Simulation summary

When Fe₆SiGe₂ in P6̄2m is calculated with HSE06 (remark: doubtful), the cell volume is 117.5 Å³ and the number of formula units Z is 1.
We ran PBEsol on Ti3CdC in Pm-3m and found that its cell volume is 73.57 Å³ and its number of formula units Z is 1.